DFT results

Within DFT-r2SCAN, Ni$_{2}$Sc$_{2}$Y (space group No. 127) is found to have a 4d-projected electron count per Y site in the occupied bands of 2.4, a normalized first moment of the occupied Y 4d projected density of states about E$_{F}$ of -1.74 eV, a 3d-projected electron count per Sc site in the occupied bands of 1.8, a normalized first moment of the occupied Sc 3d projected density of states about E$_{F}$ of -1.81 eV, a 3d-projected electron count per Ni site in the occupied bands of 8.9 and a normalized first moment of the occupied Ni 3d projected density of states about E$_{F}$ of -1.99 eV.
Within DFT-r2SCAN, La2AgZn16 (space group R3m) is found to have a 5d-projected electron count per La site in the occupied bands of 3.3, a normalized first moment of the occupied La 5d projected density of states about E$_{F}$ of -2.03 eV, a 4f-projected electron count per La site in the occupied bands of 0.2, a normalized first moment of the occupied La 4f projected density of states about E$_{F}$ of -1.57 eV, a 4d-projected electron count per Ag site in the occupied bands of 9.8 and a normalized first moment of the occupied Ag 4d projected density of states about E$_{F}$ of -5.27 eV.
Within DFT-r2SCAN, Ni5Pt7 (space group Pmm2) is found to have a 3d-projected electron count per Ni site in the occupied bands of 8.7, a normalized first moment of the occupied Ni 3d projected density of states about E$_{F}$ of -2.33 eV, a 5d-projected electron count per Pt site in the occupied bands of 9.0 and a normalized first moment of the occupied Pt 5d projected density of states about E$_{F}$ of -3.58 eV.
C$_{12}$H$_{16}$CdN$_{2}$O$_{8}$ (space group No. 12) was studied in r2SCAN+rVV10, where its 2p-projected electron count per N site in the occupied bands equals 3.7, its normalized first moment of the occupied N 2p projected density of states about the VBM equals -3.91 eV, its 1s-projected electron count per H site in the occupied bands equals 0.5, its normalized first moment of the occupied H 1s projected density of states about the VBM equals -5.94 eV, its 4d-projected electron count per Cd site in the occupied bands equals 10 and its normalized first moment of the occupied Cd 4d projected density of states about the VBM equals -5.78 eV.
Within DFT-r2SCAN, Ca3ScSe4 (space group P4/mmm) is found to have a 3d-projected electron count per Sc site in the occupied bands of 1.8, a normalized first moment of the occupied Sc 3d projected density of states about E$_{F}$ of -2.93 eV, a 4p-projected electron count per Se site in the occupied bands of 5.3 and a normalized first moment of the occupied Se 4p projected density of states about E$_{F}$ of -4.35 eV.
Na$_{2}$AlCO$_{7}$P (space group No. 11) was studied in DFT-r2SCAN, where its 2p-projected electron count per O site in the occupied bands equals 5.0 and its normalized first moment of the occupied O 2p projected density of states about the VBM equals -2.89 eV.
Within r2SCAN+rVV10, La$_{7}$P$_{5}$S (space group No. 63) is found to have a 5d-projected electron count per La site in the occupied bands of 2.0, a 4f-projected electron count per La site in the occupied bands of 0.2, a normalized first moment of the occupied La 4f projected density of states about E$_{F}$ of -2.16 eV, a 3p-projected electron count per P site in the occupied bands of 3.8, a normalized first moment of the occupied P 3p projected density of states about E$_{F}$ of -2.52 eV and a 3p-projected electron count per S site in the occupied bands of 4.7.
Ba2BiTaO6 (space group C2/m) was studied in DFT-r2SCAN, where its 5p-projected electron count per Ba site in the occupied bands equals 5.9, its normalized first moment of the occupied Ba 5p projected density of states about the VBM equals -11.91 eV, its 6s-projected electron count per Bi site in the occupied bands equals 1.8, its normalized first moment of the occupied Bi 6s projected density of states about the VBM equals -8.44 eV, its 6p-projected electron count per Bi site in the occupied bands equals 1.3 and its normalized first moment of the occupied Bi 6p projected density of states about the VBM equals -4.78 eV.
C$_{18}$H$_{22}$CuN$_{4}$O$_{6}$ (space group No. 2) was studied in r2SCAN+rVV10, where its 2p-projected electron count per N site in the occupied bands equals 3.7, its normalized first moment of the occupied N 2p projected density of states about the VBM equals -5.85 eV, its 1s-projected electron count per H site in the occupied bands equals 0.6, its normalized first moment of the occupied H 1s projected density of states about the VBM equals -5.95 eV, its 3d-projected electron count per Cu site in the occupied bands equals 9.3 and its normalized first moment of the occupied Cu 3d projected density of states about the VBM equals -2.27 eV.
Zn$_{2}$RuLa$_{2}$ (space group No. 12) was studied in DFT-r2SCAN, where its 5d-projected electron count per La site in the occupied bands equals 2.5, its normalized first moment of the occupied La 5d projected density of states about E$_{F}$ equals -1.87 eV, its 4f-projected electron count per La site in the occupied bands equals 0.2, its normalized first moment of the occupied La 4f projected density of states about E$_{F}$ equals -1.40 eV, its 4d-projected electron count per Ru site in the occupied bands equals 7.6 and its normalized first moment of the occupied Ru 4d projected density of states about E$_{F}$ equals -1.85 eV.
RbPu(SO4)2 (space group P2/c) was studied in r2SCAN+U, where its 4p-projected electron count per Rb site in the occupied bands equals 6.0, its normalized first moment of the occupied Rb 4p projected density of states about the VBM equals -10.12 eV, its 6d-projected electron count per Pu site in the occupied bands equals 1.1, its normalized first moment of the occupied Pu 6d projected density of states about the VBM equals -6.37 eV, its 5f-projected electron count per Pu site in the occupied bands equals 5.2 and its normalized first moment of the occupied Pu 5f projected density of states about the VBM equals -0.80 eV.
Within r2SCAN+U, Na2AgCuCl5 (space group Cmc21) is found to have a 4d-projected electron count per Ag site in the occupied bands of 9.8, a normalized first moment of the occupied Ag 4d projected density of states about E$_{F}$ of -2.45 eV, a 3d-projected electron count per Cu site in the occupied bands of 9.5, a normalized first moment of the occupied Cu 3d projected density of states about E$_{F}$ of -3.04 eV, a 3p-projected electron count per Cl site in the occupied bands of 5.6 and a normalized first moment of the occupied Cl 3p projected density of states about E$_{F}$ of -2.70 eV.
Within DFT-r2SCAN, Zn$_{3}$RhSc$_{3}$Ge$_{2}$ (space group No. 189) is found to have a 4s-projected electron count per Ge site in the occupied bands of 1.5, a normalized first moment of the occupied Ge 4s projected density of states about E$_{F}$ of -8.98 eV, a 4p-projected electron count per Ge site in the occupied bands of 3.7 and a normalized first moment of the occupied Ge 4p projected density of states about E$_{F}$ of -2.80 eV.
Within DFT-r2SCAN, W$_{4}$TiB$_{6}$ (space group No. 65) is found to have a 3d-projected electron count per Ti site in the occupied bands of 2.9, a normalized first moment of the occupied Ti 3d projected density of states about E$_{F}$ of -3.49 eV, a 5d-projected electron count per W site in the occupied bands of 4.9, a normalized first moment of the occupied W 5d projected density of states about E$_{F}$ of -4.30 eV, a 2p-projected electron count per B site in the occupied bands of 2.6 and a normalized first moment of the occupied B 2p projected density of states about E$_{F}$ of -5.99 eV.
HgAsBr (space group P21/m) was studied in r2SCAN+rVV10, where its 4p-projected electron count per Br site in the occupied bands equals 5.6 and its normalized first moment of the occupied Br 4p projected density of states about the VBM equals -2.82 eV.
Within DFT-r2SCAN, ZrPuCa$_{2}$N$_{4}$ (space group No. 10) is found to have a 6d-projected electron count per Pu site in the occupied bands of 1.7, a normalized first moment of the occupied Pu 6d projected density of states about the VBM of -3.18 eV, a 5f-projected electron count per Pu site in the occupied bands of 4.9, a normalized first moment of the occupied Pu 5f projected density of states about the VBM of -1.13 eV, a 4d-projected electron count per Zr site in the occupied bands of 2.1 and a normalized first moment of the occupied Zr 4d projected density of states about the VBM of -3.02 eV.
Within r2SCAN+rVV10, InTlGe$_{2}$Br$_{8}$ (space group No. 2) is found to have a 4s-projected electron count per Ge site in the occupied bands of 1.9, a normalized first moment of the occupied Ge 4s projected density of states about the VBM of -5.82 eV, a 4p-projected electron count per Ge site in the occupied bands of 1.7, a 4p-projected electron count per Br site in the occupied bands of 5.3 and a normalized first moment of the occupied Br 4p projected density of states about the VBM of -1.78 eV.
InZn$_{4}$Ca$_{2}$Ge$_{3}$ (space group No. 115) was studied in DFT-r2SCAN, where its 3d-projected electron count per Zn site in the occupied bands equals 10, its normalized first moment of the occupied Zn 3d projected density of states about E$_{F}$ equals -7.96 eV, its 5s-projected electron count per In site in the occupied bands equals 1.4, its normalized first moment of the occupied In 5s projected density of states about E$_{F}$ equals -5.82 eV, its 5p-projected electron count per In site in the occupied bands equals 2.8 and its normalized first moment of the occupied In 5p projected density of states about E$_{F}$ equals -3.53 eV.
Within r2SCAN+U, NiSeO3·2H2O (space group P21/c) is found to have a 2p-projected electron count per O site in the occupied bands of 5.0 and a normalized first moment of the occupied O 2p projected density of states about the VBM of -3.37 eV.
Within r2SCAN+rVV10, Cd$_{3}$HgSe$_{4}$ (space group No. 215) is found to have a 5d-projected electron count per Hg site in the occupied bands of 10, a normalized first moment of the occupied Hg 5d projected density of states about the VBM of -6.28 eV, a 4d-projected electron count per Cd site in the occupied bands of 10, a normalized first moment of the occupied Cd 4d projected density of states about the VBM of -7.97 eV, a 4p-projected electron count per Se site in the occupied bands of 5.1 and a normalized first moment of the occupied Se 4p projected density of states about the VBM of -2.12 eV.
Within DFT-r2SCAN, Mg$_{6}$Y$_{5}$Sr (space group No. 71) is found to have a 4d-projected electron count per Y site in the occupied bands of 2.5 and a normalized first moment of the occupied Y 4d projected density of states about E$_{F}$ of -1.06 eV.
RhCoYGe$_{2}$ (space group No. 119) was studied in DFT-r2SCAN, where its 4d-projected electron count per Y site in the occupied bands equals 2.0, its normalized first moment of the occupied Y 4d projected density of states about E$_{F}$ equals -2.70 eV, its 3d-projected electron count per Co site in the occupied bands equals 7.9, its normalized first moment of the occupied Co 3d projected density of states about E$_{F}$ equals -1.89 eV, its 4d-projected electron count per Rh site in the occupied bands equals 8.4 and its normalized first moment of the occupied Rh 4d projected density of states about E$_{F}$ equals -3.03 eV.
Sn$_{4}$GaMg$_{5}$ (space group No. 123) was studied in DFT-r2SCAN, where its 5p-projected electron count per Sn site in the occupied bands equals 3.3 and its normalized first moment of the occupied Sn 5p projected density of states about E$_{F}$ equals -3.12 eV.
Within DFT-r2SCAN, LT-Mo$_{2}$ZrO$_{8}$ is found to have a 4d-projected electron count per Zr site in the occupied bands of 1.6, a normalized first moment of the occupied Zr 4d projected density of states about the VBM of -3.00 eV, a 4d-projected electron count per Mo site in the occupied bands of 3.4, a normalized first moment of the occupied Mo 4d projected density of states about the VBM of -3.56 eV, a 2p-projected electron count per O site in the occupied bands of 4.7 and a normalized first moment of the occupied O 2p projected density of states about the VBM of -1.87 eV.